Q: What does r²SCAN+SOC give for CrNi<sub>2</sub>Pt<sub>8</sub> (C2/m)?
A: The Cr orbital moment for magnetization along the b axis is 0.113 μ_B, the Ni orbital moment for magnetization along the b axis is -0.008 μ_B, the orbital moment of Cr with magnetisation in the [0.27 0 1] direction is 0.081 μ_B and the orbital moment of Ni with magnetisation in the [0.27 0 1] direction is 0.007 μ_B.

Task: estimate the r²SCAN+SOC result for MnRuPtZn (F-43m).
Answer: Ru orbital magnetic moment (spin quantization axis along [110]) -0.024 μ_B

Q: What does r²SCAN+SOC give for Nb<sub>2</sub>Fe<sub>3</sub>Zn (R-3m)?
A: The m<sub>orb</sub>(Nb) for M ∥ c is -0.011 μ_B and the local orbital moment on Nb for spin quantisation along the a axis is -0.008 μ_B.

Task: estimate the r²SCAN+SOC result for Mn<sub>2</sub>CrF<sub>6</sub> (P4<sub>2</sub>/mnm).
Answer: m<sub>orb</sub>(Cr) for M ∥ c -0.026 μ_B

Task: estimate the r²SCAN+SOC result for SrCo4Zn8 (I4/mmm).
Answer: m<sub>orb</sub>(Co) for M ∥ c 0.066 μ_B and local orbital moment on Co for spin quantisation along the a axis 0.070 μ_B

Task: estimate the r²SCAN+SOC result for Rb<sub>3</sub>V<sub>2</sub>Cl<sub>9</sub> (P6<sub>3</sub>/mmc).
Answer: m<sub>orb</sub>(V) for M ∥ c -0.018 μ_B and local orbital moment on V for spin quantisation along the a axis -0.037 μ_B

Q: What does r²SCAN+SOC give for V<sub>2</sub>CrMn<sub>3</sub> (P4/mmm)?
A: The m<sub>orb</sub>(V) for M ∥ c is -0.022 μ_B and the local orbital moment on V for spin quantisation along the a axis is -0.022 μ_B.

Task: estimate the r²SCAN+SOC result for TiNb<sub>3</sub> (Fm-3m).
Answer: local orbital moment on Ti for spin quantisation along the a axis -0.030 μ_B

Q: What does r²SCAN+SOC give for CaCo<sub>4</sub>P<sub>2</sub> (P4<sub>2</sub>/mnm)?
A: The m<sub>orb</sub>(Co) for M ∥ c is 0.068 μ_B and the local orbital moment on Co for spin quantisation along the a axis is 0.048 μ_B.

Task: estimate the r²SCAN+SOC result for CaLa<sub>12</sub>Co<sub>6</sub> (Im-3).
Answer: La orbital moment for magnetization along the b axis -0.002 μ_B, Co orbital moment for magnetization along the b axis 0.035 μ_B, local orbital moment on La for spin quantisation along the a axis -0.003 μ_B and local orbital moment on Co for spin quantisation along the a axis 0.038 μ_B

Q: What does r²SCAN+SOC give for Fe<sub>3</sub>Co<sub>2</sub> (I4/mmm)?
A: The m<sub>orb</sub>(Co) for M ∥ c is 0.060 μ_B and the local orbital moment on Co for spin quantisation along the a axis is 0.062 μ_B.

Task: estimate the r²SCAN+SOC result for Cs<sub>2</sub>VIBr<sub>5</sub> (I4mm).
Answer: V orbital moment for magnetization along the b axis -0.018 μ_B, I orbital moment for magnetization along the b axis 0.009 μ_B, m<sub>orb</sub>(V) for M ∥ c -0.062 μ_B and m<sub>orb</sub>(I) for M ∥ c 0.015 μ_B